## Ni₇Ir in No. 225
DFT-r2SCAN results
magnetic moment: 5.88 μB per formula unit

## Cd₂Pd₂Sr in No. 129
DFT-r2SCAN results
magnetic moment per formula unit: 0.00 μB

## GaIn₈Ag₃ in No. 5
DFT-PBEsol results
magnetic moment: 0.00 μB/formula unit

## YLa₃ in No. 187
DFT-r2SCAN results
total magnetization: 0.00 μB per formula unit

## Mn4HgO8 in C2/m
DFT-PBE results
total magnetic moment: 0.01 μB/formula unit

## SbVO4 in P21/c
WC results
remark: not the ground state
net moment: 1.91 μB/formula unit

## CaBN in No. 139
DFT-r2SCAN results
net magnetic moment: 0.00 μB per formula unit

## InBa in No. 194
r²SCAN+rVV10 results
remark: the magnetic order is undecided
total magnetization: 0.00 μB per formula unit

## Pd₂YSr in No. 59
DFT (LDA) results
total spin moment: 0.00 μB per formula unit

## zinc metavanadate in No. 60
r²SCAN+rVV10 results
magnetic moment: 0.00 μB per formula unit

## Mn₄MoNb₅ in No. 123
DFT-r2SCAN results
net moment: 0.00 μB/formula unit

## Co₃Mn₄LiO₁₂ in No. 204
DFT-r2SCAN results
remark: another spin order may be lower
magnetic moment per formula unit: 20.0 μB

## inverse spinel nickel cobalt oxide in No. 74
DFT-r2SCAN results
magnetic moment: 2.00 μB per formula unit

## Na2Ba2TeF4 in Cmmm
r²SCAN+rVV10 results
total magnetic moment: 0.00 μB/formula unit

## InCo₄Hf₅ in No. 123
DFT-r2SCAN results
magnetic moment: 0.00 μB per formula unit

## VSe5 in Cmcm
r²SCAN+rVV10 results
magnetic moment: 0.00 μB/formula unit